Calculated properties

AgGe2As3 (Cc), holes by r²SCAN + spin-orbit coupling (remark: The undoped crystal's own electrons and holes change the coefficient by 10 μV/K or more up to 10²⁰ per cm³ at 300 K, up to 10²⁰ at 600 K and up to 10²¹ at 900 K, and the second set's often at heavier doping and lower temperature too. Those values, of which some even have their sign reversed, hang on the overlap, and on giving electrons and holes the same relaxation time. r2SCAN can close a real gap. HSE06 gives these bands no gap) => absolute Seebeck coefficient S(T = 600 K) at doping level N = 1e+18 cm⁻³ 9 μV K⁻¹, absolute Seebeck coefficient S(T = 600 K) at doping level N = 1e+19 cm⁻³ 10 μV K⁻¹, absolute Seebeck coefficient S(T = 600 K) at doping level N = 1e+20 cm⁻³ 25 μV K⁻¹, absolute Seebeck coefficient S(T = 600 K) at doping level N = 1e+21 cm⁻³ 39 μV K⁻¹
tetragonal Zn3P2S8 (P-4n2), p-type carriers by HSE06 + spin-orbit coupling => absolute Seebeck coefficient S(T = 600 K) at doping level N = 1e+18 cm⁻³ 637 μV K⁻¹, absolute Seebeck coefficient S(T = 600 K) at doping level N = 1e+19 cm⁻³ 440 μV K⁻¹, absolute Seebeck coefficient S(T = 600 K) at doping level N = 1e+20 cm⁻³ 253 μV K⁻¹, absolute Seebeck coefficient S(T = 600 K) at doping level N = 1e+21 cm⁻³ 110 μV K⁻¹
CuHg2AlTe4 (Pmn21), electrons by r²SCAN + spin-orbit coupling (remark: The undoped crystal's own electrons and holes change the coefficient by 10 μV/K or more up to 10¹⁸ per cm³ at 900 K, and the second set's often at heavier doping and lower temperature too. Those values hang on the gap, and on giving electrons and holes the same relaxation time. r2SCAN usually makes a gap too narrow. HSE06 gives these bands a gap of 0.80 eV) => absolute Seebeck coefficient S(T = 600 K) at doping level N = 1e+18 cm⁻³ -233 μV K⁻¹, absolute Seebeck coefficient S(T = 600 K) at doping level N = 1e+19 cm⁻³ -105 μV K⁻¹, absolute Seebeck coefficient S(T = 600 K) at doping level N = 1e+20 cm⁻³ -105 μV K⁻¹
orthorhombic ZnBe2S3 (Fdd2), p-type carriers by r²SCAN + spin-orbit coupling => absolute Seebeck coefficient S(T = 600 K) at doping level N = 1e+18 cm⁻³ 679 μV K⁻¹, absolute Seebeck coefficient S(T = 600 K) at doping level N = 1e+19 cm⁻³ 481 μV K⁻¹, absolute Seebeck coefficient S(T = 600 K) at doping level N = 1e+20 cm⁻³ 289 μV K⁻¹, absolute Seebeck coefficient S(T = 600 K) at doping level N = 1e+21 cm⁻³ 121 μV K⁻¹
trigonal YScWO6 (P-31c), electrons as charge carriers by HSE06 + spin-orbit coupling => absolute Seebeck coefficient S(T = 600 K) at doping level N = 1e+18 cm⁻³ -784 μV K⁻¹, absolute Seebeck coefficient S(T = 600 K) at doping level N = 1e+19 cm⁻³ -586 μV K⁻¹, absolute Seebeck coefficient S(T = 600 K) at doping level N = 1e+20 cm⁻³ -388 μV K⁻¹, absolute Seebeck coefficient S(T = 600 K) at doping level N = 1e+21 cm⁻³ -195 μV K⁻¹
cubic Ta3Sb (Pm-3n), p-type carriers by r²SCAN + spin-orbit coupling (remark: The undoped crystal's own electrons and holes change the coefficient by 10 μV/K or more up to 10²¹ per cm³ at 300 K, up to 10²¹ at 600 K and up to 10²¹ at 900 K, and the second set's often at heavier doping and lower temperature too. Those values hang on the overlap, and on giving electrons and holes the same relaxation time. HSE06 gives these bands no gap) => absolute Seebeck coefficient S(T = 600 K) at doping level N = 1e+18 cm⁻³ 13 μV K⁻¹, absolute Seebeck coefficient S(T = 600 K) at doping level N = 1e+19 cm⁻³ 13 μV K⁻¹, absolute Seebeck coefficient S(T = 600 K) at doping level N = 1e+20 cm⁻³ 16 μV K⁻¹, absolute Seebeck coefficient S(T = 600 K) at doping level N = 1e+21 cm⁻³ 40 μV K⁻¹
monoclinic C12H24CaCl2N6O7 (C2), p-type carriers by HSE06 + spin-orbit coupling => absolute Seebeck coefficient S(T = 600 K) at doping level N = 1e+18 cm⁻³ 751 μV K⁻¹, absolute Seebeck coefficient S(T = 600 K) at doping level N = 1e+19 cm⁻³ 552 μV K⁻¹, absolute Seebeck coefficient S(T = 600 K) at doping level N = 1e+20 cm⁻³ 353 μV K⁻¹, absolute Seebeck coefficient S(T = 600 K) at doping level N = 1e+21 cm⁻³ 144 μV K⁻¹
Y2SiO4Se (Pbcm), holes by r²SCAN + spin-orbit coupling => absolute Seebeck coefficient S(T = 600 K) at doping level N = 1e+18 cm⁻³ 724 μV K⁻¹, absolute Seebeck coefficient S(T = 600 K) at doping level N = 1e+19 cm⁻³ 525 μV K⁻¹, absolute Seebeck coefficient S(T = 600 K) at doping level N = 1e+20 cm⁻³ 327 μV K⁻¹, absolute Seebeck coefficient S(T = 600 K) at doping level N = 1e+21 cm⁻³ 123 μV K⁻¹
tetragonal KInTe2 (I4/mcm), p-type carriers by r²SCAN + spin-orbit coupling (remark: The undoped crystal's own electrons and holes change the coefficient by 10 μV/K or more up to 10¹⁸ per cm³ at 900 K, and the second set's often at heavier doping and lower temperature too. Those values hang on the gap, and on giving electrons and holes the same relaxation time. r2SCAN usually makes a gap too narrow. HSE06 gives these bands a gap of 1.58 eV) => absolute Seebeck coefficient S(T = 600 K) at doping level N = 1e+18 cm⁻³ 668 μV K⁻¹, absolute Seebeck coefficient S(T = 600 K) at doping level N = 1e+19 cm⁻³ 470 μV K⁻¹, absolute Seebeck coefficient S(T = 600 K) at doping level N = 1e+20 cm⁻³ 274 μV K⁻¹, absolute Seebeck coefficient S(T = 600 K) at doping level N = 1e+21 cm⁻³ 99 μV K⁻¹
orthorhombic Ag2HgSnSe2S2 (Fmm2), p-type carriers by r²SCAN + spin-orbit coupling (remark: The undoped crystal's own electrons and holes change the coefficient by 10 μV/K or more up to 10¹⁹ per cm³ at 300 K, up to 10²⁰ at 600 K and up to 10²⁰ at 900 K, and the second set's often at heavier doping and lower temperature too. Those values, of which some even have their sign reversed, hang on the gap, and on giving electrons and holes the same relaxation time. r2SCAN usually makes a gap too narrow. HSE06 gives these bands a gap of 0.59 eV) => absolute Seebeck coefficient S(T = 600 K) at doping level N = 1e+18 cm⁻³ -49 μV K⁻¹, absolute Seebeck coefficient S(T = 600 K) at doping level N = 1e+19 cm⁻³ 76 μV K⁻¹, absolute Seebeck coefficient S(T = 600 K) at doping level N = 1e+20 cm⁻³ 242 μV K⁻¹, absolute Seebeck coefficient S(T = 600 K) at doping level N = 1e+21 cm⁻³ 130 μV K⁻¹
monoclinic ordered WSe0.5S1.5 (Pm), electrons as charge carriers by HSE06 + spin-orbit coupling => absolute Seebeck coefficient S(T = 600 K) at doping level N = 1e+18 cm⁻³ -621 μV K⁻¹, absolute Seebeck coefficient S(T = 600 K) at doping level N = 1e+19 cm⁻³ -424 μV K⁻¹, absolute Seebeck coefficient S(T = 600 K) at doping level N = 1e+20 cm⁻³ -240 μV K⁻¹, absolute Seebeck coefficient S(T = 600 K) at doping level N = 1e+21 cm⁻³ -114 μV K⁻¹
orthorhombic Na2NiO2 (Cmc21), p-type carriers by r²SCAN+U + spin-orbit coupling => absolute Seebeck coefficient S(T = 600 K) at doping level N = 1e+18 cm⁻³ 869 μV K⁻¹, absolute Seebeck coefficient S(T = 600 K) at doping level N = 1e+19 cm⁻³ 671 μV K⁻¹, absolute Seebeck coefficient S(T = 600 K) at doping level N = 1e+20 cm⁻³ 472 μV K⁻¹, absolute Seebeck coefficient S(T = 600 K) at doping level N = 1e+21 cm⁻³ 274 μV K⁻¹
hexagonal SrCuSb (P63/mmc), electrons as charge carriers by r²SCAN + spin-orbit coupling (remark: The undoped crystal's own electrons and holes change the coefficient by 10 μV/K or more up to 10²⁰ per cm³ at 300 K, up to 10²⁰ at 600 K and up to 10²¹ at 900 K, and the second set's often at heavier doping and lower temperature too. Those values, of which some even have their sign reversed, hang on the overlap, and on giving electrons and holes the same relaxation time. r2SCAN can close a real gap. HSE06 gives these bands a gap of 0.23 eV) => absolute Seebeck coefficient S(T = 600 K) at doping level N = 1e+18 cm⁻³ 6 μV K⁻¹, absolute Seebeck coefficient S(T = 600 K) at doping level N = 1e+20 cm⁻³ -124 μV K⁻¹, absolute Seebeck coefficient S(T = 600 K) at doping level N = 1e+21 cm⁻³ -148 μV K⁻¹
Bi2MgO6 (P42/mnm), holes by r²SCAN + spin-orbit coupling (remark: The undoped crystal's own electrons and holes change the coefficient by 10 μV/K or more up to 10¹⁹ per cm³ at 300 K, up to 10²⁰ at 600 K and up to 10²⁰ at 900 K, and the second set's often at heavier doping and lower temperature too. Those values, of which some even have their sign reversed, hang on the gap, and on giving electrons and holes the same relaxation time. r2SCAN usually makes a gap too narrow. HSE06 gives these bands a gap of 1.09 eV) => absolute Seebeck coefficient S(T = 600 K) at doping level N = 1e+18 cm⁻³ -140 μV K⁻¹, absolute Seebeck coefficient S(T = 600 K) at doping level N = 1e+19 cm⁻³ -62 μV K⁻¹, absolute Seebeck coefficient S(T = 600 K) at doping level N = 1e+20 cm⁻³ 228 μV K⁻¹, absolute Seebeck coefficient S(T = 600 K) at doping level N = 1e+21 cm⁻³ 103 μV K⁻¹
monoclinic SrVO2(PO4) (P21/c), electrons as charge carriers by HSE06 + spin-orbit coupling (remark: The electrons are so heavy that they may hop rather than move in bands, which the calculation assumes) => absolute Seebeck coefficient S(T = 600 K) at doping level N = 1e+18 cm⁻³ -777 μV K⁻¹, absolute Seebeck coefficient S(T = 600 K) at doping level N = 1e+19 cm⁻³ -579 μV K⁻¹, absolute Seebeck coefficient S(T = 600 K) at doping level N = 1e+20 cm⁻³ -380 μV K⁻¹, absolute Seebeck coefficient S(T = 600 K) at doping level N = 1e+21 cm⁻³ -182 μV K⁻¹
monoclinic Al2Si2O7 (C2/m), p-type carriers by r²SCAN + spin-orbit coupling => absolute Seebeck coefficient S(T = 600 K) at doping level N = 1e+18 cm⁻³ 850 μV K⁻¹, absolute Seebeck coefficient S(T = 600 K) at doping level N = 1e+19 cm⁻³ 652 μV K⁻¹, absolute Seebeck coefficient S(T = 600 K) at doping level N = 1e+20 cm⁻³ 453 μV K⁻¹, absolute Seebeck coefficient S(T = 600 K) at doping level N = 1e+21 cm⁻³ 256 μV K⁻¹
Ca3MgO4 (Cmmm), electrons by r²SCAN + spin-orbit coupling => absolute Seebeck coefficient S(T = 600 K) at doping level N = 1e+18 cm⁻³ -585 μV K⁻¹, absolute Seebeck coefficient S(T = 600 K) at doping level N = 1e+19 cm⁻³ -389 μV K⁻¹, absolute Seebeck coefficient S(T = 600 K) at doping level N = 1e+20 cm⁻³ -210 μV K⁻¹, absolute Seebeck coefficient S(T = 600 K) at doping level N = 1e+21 cm⁻³ -82 μV K⁻¹
rhombohedral LuBiO2 (R-3m), electrons as charge carriers by r²SCAN + spin-orbit coupling (remark: The undoped crystal's own electrons and holes change the coefficient by 10 μV/K or more up to 10²¹ per cm³ at 300 K, up to 10²¹ at 600 K and up to 10²¹ at 900 K, and the second set's often at heavier doping and lower temperature too. Those values, of which some even have their sign reversed, hang on the overlap, and on giving electrons and holes the same relaxation time. r2SCAN can close a real gap. HSE06 gives these bands no gap) => absolute Seebeck coefficient S(T = 600 K) at doping level N = 1e+18 cm⁻³ -2 μV K⁻¹, absolute Seebeck coefficient S(T = 600 K) at doping level N = 1e+19 cm⁻³ -2 μV K⁻¹, absolute Seebeck coefficient S(T = 600 K) at doping level N = 1e+20 cm⁻³ -2 μV K⁻¹, absolute Seebeck coefficient S(T = 600 K) at doping level N = 1e+21 cm⁻³ -1 μV K⁻¹
Ba3SnTeS4 (Cmcm), holes by HSE06 + spin-orbit coupling => absolute Seebeck coefficient S(T = 600 K) at doping level N = 1e+18 cm⁻³ 706 μV K⁻¹, absolute Seebeck coefficient S(T = 600 K) at doping level N = 1e+19 cm⁻³ 508 μV K⁻¹, absolute Seebeck coefficient S(T = 600 K) at doping level N = 1e+20 cm⁻³ 314 μV K⁻¹, absolute Seebeck coefficient S(T = 600 K) at doping level N = 1e+21 cm⁻³ 130 μV K⁻¹
Ni3Ti-type HfPd3, p-type carriers by r²SCAN + spin-orbit coupling (remark: The undoped crystal's own electrons and holes change the coefficient by 10 μV/K or more up to 10²¹ per cm³ at 300 K, up to 10²¹ at 600 K and up to 10²¹ at 900 K, and the second set's often at heavier doping and lower temperature too. Those values hang on the overlap, and on giving electrons and holes the same relaxation time. HSE06 gives these bands no gap) => absolute Seebeck coefficient S(T = 600 K) at doping level N = 1e+18 cm⁻³ 4 μV K⁻¹, absolute Seebeck coefficient S(T = 600 K) at doping level N = 1e+19 cm⁻³ 4 μV K⁻¹, absolute Seebeck coefficient S(T = 600 K) at doping level N = 1e+20 cm⁻³ 4 μV K⁻¹, absolute Seebeck coefficient S(T = 600 K) at doping level N = 1e+21 cm⁻³ 5 μV K⁻¹
C8H8O4Zn (P-1), electrons by r²SCAN + spin-orbit coupling => absolute Seebeck coefficient S(T = 600 K) at doping level N = 1e+18 cm⁻³ -625 μV K⁻¹, absolute Seebeck coefficient S(T = 600 K) at doping level N = 1e+19 cm⁻³ -427 μV K⁻¹, absolute Seebeck coefficient S(T = 600 K) at doping level N = 1e+20 cm⁻³ -230 μV K⁻¹, absolute Seebeck coefficient S(T = 600 K) at doping level N = 1e+21 cm⁻³ -46 μV K⁻¹
monoclinic HoWO4Cl (C2/m), p-type carriers by r²SCAN + spin-orbit coupling => absolute Seebeck coefficient S(T = 600 K) at doping level N = 1e+18 cm⁻³ 749 μV K⁻¹, absolute Seebeck coefficient S(T = 600 K) at doping level N = 1e+19 cm⁻³ 551 μV K⁻¹, absolute Seebeck coefficient S(T = 600 K) at doping level N = 1e+20 cm⁻³ 351 μV K⁻¹, absolute Seebeck coefficient S(T = 600 K) at doping level N = 1e+21 cm⁻³ 143 μV K⁻¹
monoclinic YCd4O(BO3)3 (Cm), p-type carriers by HSE06 + spin-orbit coupling => absolute Seebeck coefficient S(T = 600 K) at doping level N = 1e+18 cm⁻³ 740 μV K⁻¹, absolute Seebeck coefficient S(T = 600 K) at doping level N = 1e+19 cm⁻³ 541 μV K⁻¹, absolute Seebeck coefficient S(T = 600 K) at doping level N = 1e+20 cm⁻³ 344 μV K⁻¹, absolute Seebeck coefficient S(T = 600 K) at doping level N = 1e+21 cm⁻³ 154 μV K⁻¹
monoclinic Y2MoO6 (C2/c), p-type carriers by HSE06 + spin-orbit coupling => absolute Seebeck coefficient S(T = 600 K) at doping level N = 1e+18 cm⁻³ 685 μV K⁻¹, absolute Seebeck coefficient S(T = 600 K) at doping level N = 1e+19 cm⁻³ 486 μV K⁻¹, absolute Seebeck coefficient S(T = 600 K) at doping level N = 1e+20 cm⁻³ 286 μV K⁻¹, absolute Seebeck coefficient S(T = 600 K) at doping level N = 1e+21 cm⁻³ 72 μV K⁻¹
orthorhombic tungsten(VI) oxide (Pbcm), electrons as charge carriers by HSE06 + spin-orbit coupling => absolute Seebeck coefficient S(T = 600 K) at doping level N = 1e+18 cm⁻³ -574 μV K⁻¹, absolute Seebeck coefficient S(T = 600 K) at doping level N = 1e+19 cm⁻³ -378 μV K⁻¹, absolute Seebeck coefficient S(T = 600 K) at doping level N = 1e+20 cm⁻³ -197 μV K⁻¹, absolute Seebeck coefficient S(T = 600 K) at doping level N = 1e+21 cm⁻³ -63 μV K⁻¹
monoclinic strontium pyroniobate (C2/m), electrons as charge carriers by HSE06 + spin-orbit coupling => absolute Seebeck coefficient S(T = 600 K) at doping level N = 1e+18 cm⁻³ -766 μV K⁻¹, absolute Seebeck coefficient S(T = 600 K) at doping level N = 1e+19 cm⁻³ -568 μV K⁻¹, absolute Seebeck coefficient S(T = 600 K) at doping level N = 1e+20 cm⁻³ -369 μV K⁻¹, absolute Seebeck coefficient S(T = 600 K) at doping level N = 1e+21 cm⁻³ -164 μV K⁻¹
orthorhombic YTeO3(NO3) (Cmce), electrons as charge carriers by HSE06 + spin-orbit coupling (remark: The electrons are so heavy that they may hop rather than move in bands, which the calculation assumes) => absolute Seebeck coefficient S(T = 600 K) at doping level N = 1e+18 cm⁻³ -791 μV K⁻¹, absolute Seebeck coefficient S(T = 600 K) at doping level N = 1e+19 cm⁻³ -592 μV K⁻¹, absolute Seebeck coefficient S(T = 600 K) at doping level N = 1e+20 cm⁻³ -394 μV K⁻¹, absolute Seebeck coefficient S(T = 600 K) at doping level N = 1e+21 cm⁻³ -194 μV K⁻¹
YNb3S6 (P63/mcm), electrons by r²SCAN + spin-orbit coupling (remark: The undoped crystal's own electrons and holes change the coefficient by 10 μV/K or more up to 10¹⁸ per cm³ at 600 K and up to 10¹⁹ at 900 K, and the second set's often at heavier doping and lower temperature too. Those values hang on the gap, and on giving electrons and holes the same relaxation time. r2SCAN usually makes a gap too narrow. HSE06 gives these bands a gap of 0.85 eV) => absolute Seebeck coefficient S(T = 600 K) at doping level N = 1e+18 cm⁻³ -470 μV K⁻¹, absolute Seebeck coefficient S(T = 600 K) at doping level N = 1e+19 cm⁻³ -391 μV K⁻¹, absolute Seebeck coefficient S(T = 600 K) at doping level N = 1e+20 cm⁻³ -202 μV K⁻¹
thallium indium disulfide-III, p-type carriers by HSE06 + spin-orbit coupling => absolute Seebeck coefficient S(T = 600 K) at doping level N = 1e+18 cm⁻³ 551 μV K⁻¹, absolute Seebeck coefficient S(T = 600 K) at doping level N = 1e+19 cm⁻³ 354 μV K⁻¹, absolute Seebeck coefficient S(T = 600 K) at doping level N = 1e+20 cm⁻³ 164 μV K⁻¹
triclinic Ba3SrMo4O16 (P1), p-type carriers by r²SCAN + spin-orbit coupling (remark: The holes are so heavy that they may hop rather than move in bands, which the calculation assumes) => absolute Seebeck coefficient S(T = 600 K) at doping level N = 1e+18 cm⁻³ 812 μV K⁻¹, absolute Seebeck coefficient S(T = 600 K) at doping level N = 1e+19 cm⁻³ 614 μV K⁻¹, absolute Seebeck coefficient S(T = 600 K) at doping level N = 1e+20 cm⁻³ 415 μV K⁻¹, absolute Seebeck coefficient S(T = 600 K) at doping level N = 1e+21 cm⁻³ 218 μV K⁻¹
tetragonal PrPt3B (P4mm), p-type carriers by r²SCAN + spin-orbit coupling (remark: The undoped crystal's own electrons and holes change the coefficient by 10 μV/K or more up to 10²¹ per cm³ at 300 K, up to 10²¹ at 600 K and up to 10²¹ at 900 K, and the second set's often at heavier doping and lower temperature too. Those values, of which some even have their sign reversed, hang on the overlap, and on giving electrons and holes the same relaxation time. r2SCAN can close a real gap. In the DFT code and without spin-orbit coupling, HSE06 gives these bands no gap) => absolute Seebeck coefficient S(T = 600 K) at doping level N = 1e+18 cm⁻³ -4 μV K⁻¹, absolute Seebeck coefficient S(T = 600 K) at doping level N = 1e+19 cm⁻³ -3 μV K⁻¹, absolute Seebeck coefficient S(T = 600 K) at doping level N = 1e+20 cm⁻³ -3 μV K⁻¹, absolute Seebeck coefficient S(T = 600 K) at doping level N = 1e+21 cm⁻³ 0 μV K⁻¹
monoclinic Sc4OsCl4 (C2/c), electrons as charge carriers by r²SCAN + spin-orbit coupling (remark: The undoped crystal's own electrons and holes change the coefficient by 10 μV/K or more up to 10¹⁹ per cm³ at 600 K and up to 10²⁰ at 900 K, and the second set's often at heavier doping and lower temperature too. Those values, of which some even have their sign reversed, hang on the gap, and on giving electrons and holes the same relaxation time. r2SCAN usually makes a gap too narrow. HSE06 gives these bands a gap of 1.30 eV; The electrons are so heavy that they may hop rather than move in bands, which the calculation assumes) => absolute Seebeck coefficient S(T = 600 K) at doping level N = 1e+19 cm⁻³ -574 μV K⁻¹, absolute Seebeck coefficient S(T = 600 K) at doping level N = 1e+20 cm⁻³ -398 μV K⁻¹, absolute Seebeck coefficient S(T = 600 K) at doping level N = 1e+21 cm⁻³ -202 μV K⁻¹